formula	symmetry	system	method	result
TiCu3	Pmmn	-	PBEsol	electronic DOS in a window of about ±0.4 eV centered on the Fermi energy 0.589 states/eV per atom
PdAuO2	P2/m	-	PBEsol	electronic DOS in a window of about ±0.4 eV centered on the Fermi energy 0.319 states/eV per atom; highest zone-center phonon frequency of the computed cell 584.7 1/cm
Hf2TiInC	P2/m	substitutional Sc on the Hf site, 1 in every 12 substituted	HSEsol	electronic DOS in a window of about ±0.4 eV centered on the Fermi energy 0.470 states/eV per atom
Mn2Pd4SnSb	R-3m	substitutional Cd on the Sb site, 1 in every 4 substituted	r2SCAN+rVV10	electronic DOS in a window of about ±0.4 eV centered on the Fermi energy 0.383 states/eV per atom; spin polarization around the Fermi energy -10.74 %; net magnetic moment of the simulation cell (spin only) 35.27 Bohr magnetons; maximum atom-resolved spin moment 4.284 Bohr magnetons
Au10Zn2Bi	P-1	substitutional Ga on the Zn site (site 1 of 2), 1 in every 4 substituted	rev-vdW-DF2	electronic DOS in a window of about ±0.4 eV centered on the Fermi energy 0.339 states/eV per atom
Ca2Cu2BiSb	P-4m2	periodic 2/2 multilayer	PBEsol	electronic DOS in a window of about ±0.4 eV centered on the Fermi energy 0.076 states/eV per atom
Y2PdAu3Ga4	C222	Sn substituting for Ga (site 2 of 3), 1 in 12	PBEsol	electronic DOS in a window of about ±0.4 eV centered on the Fermi energy 0.483 states/eV per atom
Sn4Te5	P-3m1	-	LDA	electronic DOS in a window of about ±0.4 eV centered on the Fermi energy 0.472 states/eV per atom
La6As2SbBi3	P-1	substitutional Te on the Bi site (site 2 of 2), 1 in every 9 substituted	r2SCAN+SOC	electronic DOS in a window of about ±0.4 eV centered on the Fermi energy 0.195 states/eV per atom
La4Ag2O	I4/mmm	-	PBEsol	electronic DOS in a window of about ±0.4 eV centered on the Fermi energy 0.901 states/eV per atom
La6ZrO12	R-3	neutral O self-interstitial, periodic cell with 38 atoms	PBEsol	electronic DOS in a window of about ±0.4 eV centered on the Fermi energy 0.899 states/eV per atom
VCo3Si5	I-4m2	substitutional Pt on the Co site (next to 8 Si), 1 in every 12 substituted	AM05	electronic DOS in a window of about ±0.4 eV centered on the Fermi energy 0.330 states/eV per atom
Si6C5Ge	P-4m2	neutral C vacancy (site 2 of 3), periodic cell with 48 atoms	r2SCAN	electronic DOS in a window of about ±0.4 eV centered on the Fermi energy 0.096 states/eV per atom
La2Cu2O5	Pbam	-	optB88-vdW	electronic DOS in a window of about ±0.4 eV centered on the Fermi energy 0.241 states/eV per atom
ZrMoAl6	P4/mmm	substitutional Hf on the Zr site, 1 in every 4 substituted	HSE06	electronic DOS in a window of about ±0.4 eV centered on the Fermi energy 0.198 states/eV per atom
In3TeSeS2	P-1	ordered P-1 structure with 80% unlike-atom pairs	MS0	electronic DOS in a window of about ±0.4 eV centered on the Fermi energy 0.203 states/eV per atom
MnFeAuC	P2/m	-	PBEsol+SOC	electronic DOS in a window of about ±0.4 eV centered on the Fermi energy 0.669 states/eV per atom; maximum atom-resolved spin moment 2.494 Bohr magnetons; maximum absolute local orbital moment 0.040 Bohr magnetons
Y3ScBiTe3	Amm2	-	LDA	electronic DOS in a window of about ±0.4 eV centered on the Fermi energy 0.523 states/eV per atom; energy relative to the composition-weighted average of Sc4BiTe3 and Y4BiTe3 in their Cmmm forms 5.400 meV/atom
ZrCrRh2	Pmmm	-	r2SCAN	electronic DOS in a window of about ±0.4 eV centered on the Fermi energy 0.725 states/eV per atom; maximum atom-resolved spin moment 3.468 Bohr magnetons
NbS	P-6m2	-	r2SCAN+SOC	electronic DOS in a window of about ±0.4 eV centered on the Fermi energy 0.584 states/eV per atom
CoPdNi6	Cmmm	Cu substituting for Ni (site 3 of 3), 1 in 24	r2SCAN+rVV10	electronic DOS in a window of about ±0.4 eV centered on the Fermi energy 1.029 states/eV per atom; spin polarization around the Fermi energy -72.46 %; net magnetic moment of the simulation cell (spin only) 25.95 Bohr magnetons; maximum atom-resolved spin moment 2.014 Bohr magnetons
V2MnPd9	P4/mmm	at the lattice parameters of Nb2MnPd9	PBEsol	electronic DOS in a window of about ±0.4 eV centered on the Fermi energy 0.900 states/eV per atom; spin polarization around the Fermi energy 46.49 %; polycrystalline shear modulus in the Voigt-Reuss-Hill approximation 77.21 GPa; Hill Young's modulus E_H 199.3 GPa; single-crystal elastic constant C11 229.6 GPa; single-crystal elastic constant C12 124.5 GPa
Sc5Sb4Bi	Immm	substitutional Sn on the Sb site (site 2 of 2), 25% Sn doping	WC	electronic DOS in a window of about ±0.4 eV centered on the Fermi energy 0.365 states/eV per atom
La6BiSe5	C2/m	-	r2SCAN	electronic DOS in a window of about ±0.4 eV centered on the Fermi energy 0.555 states/eV per atom